Simulation summary

NpRbSeS (space group R3m) / r²SCAN+rVV10 / density-of-states mass of conduction electrons: 0.96 mₑ / effective density of states in the conduction band at 300 K: 2.3e+19 cm⁻³ / CB1–CB2 separation within the CBM spin channel: 0.00 eV / ΔE from CBM to opposite-spin CBM: 0.53 eV / hole mass: 1.4 mₑ / DOS effective mass m*_DOS (holes): 2.0 mₑ
barium cobalt protactinium oxide Ba₂CoPaO₆ (space group Fm3̄m) / r²SCAN+U shifted to the HSE06 gap / E_onset (direct absorption, α = 10/μm): 4.56 eV / α at 589 nm (direct transitions only): 0.00 per μm / η_max of an ideal 0.5 μm thick solar cell (direct transitions only): 0.0 %
non-crystalline Ge₁₆Te₃₄Se₅₀ (at.%) / r²SCAN+rVV10 (remark: a learned potential made the glass) / vibrational specific heat (harmonic, T = 500 K): 0.260 kJ/(kg K) / vibrational specific heat (harmonic, T = 600 K): 0.261 kJ/(kg K)
potassium gadolinium fluoride K₃GdF₆ (space group P2₁/c) / vdW-DF3-opt2 / net magnetization: 0.70 μB per atom
CSi₇ (space group P4̄m2) / GFN1-xTB (tight binding) / electronic DOS in a window of about ±0.4 eV centered on the Fermi energy: 0.092 states/eV per atom
V2SiMoC4 (space group P3m1) / LDA / mean atomic volume: 11.2 Å^3/atom
Sr2TcO4 (space group I4/mmm) / r2SCAN / per-axis rms displacement of Sr atoms from equilibrium at 298 K: 0.081 Å / per-axis rms displacement of Tc atoms from equilibrium at 298 K: 0.053 Å / per-axis rms displacement of O atoms from equilibrium at 298 K: 0.092 Å
magnesium ruthenium tantalum oxide MgRuTaO₆ (space group P4₂nm) / r2SCAN / cohesive energy per atom with spin-orbit coupling (SOC): 5.90 eV atom⁻¹
tantalum sulfide Ta₂S (space group P4/nmm) / vdW-DF3-opt2 / ΔEf: -0.64 eV atom⁻¹
Mn2FeAl (space group Imm2) / r2SCAN / stiffness coefficient c44: 84.7 GPa / stiffness coefficient c55: 126 GPa / stiffness coefficient c66: 131 GPa
CrMnFe2N (space group P4/mmm) / r²SCAN + SOC / orbital moment of N for a-axis magnetisation: 0.001 Bohr magnetons
Y₆CTe₃S₂ (space group C2/m) / r2SCAN / density of states at the Fermi level: 0.40 per eV per atom